| formula | symmetry | theory | remark | magnetic moment per formula unit [μB] |
|---|---|---|---|---|
| GePH2 | I41, no. 80 | r2SCAN | - | 0.00 |
| antiperovskite rubidium auride oxide | Pm-3m, no. 221 | r2SCAN | - | 0.00 |
| Rh3SnB | I4/mcm | r2SCAN | - | 0.00 |
| RbCuPdSe5 | P21/m | r2SCAN | - | 0.00 |
| yttrium(III) selenide (Y2Se3) | Immm, no. 71 | r²SCAN+rVV10 | - | 0.00 |
| CrIr2Rh | P4/mmm, no. 123 | PBEsol+SOC | another spin order may be lower | 1.21 |
| NbNi9Sn2 | P4/mmm, no. 123 | r2SCAN | - | 0.00 |
| Ag5Sc2F12 | C2/m | r2SCAN | - | 0.00 |
| Sc3BSb | Pm-3m, no. 221 | r2SCAN | - | 0.00 |
| Rb2TlCrF6 | Fm-3m | r2SCAN | other calculations of this phase find no net moment | 3.0 |
| MoCo2Rh | Amm2, no. 38 | r2SCAN | - | 0.00 |
| Sc5Au2In4 | Pbam, no. 55 | r2SCAN | - | 0.00 |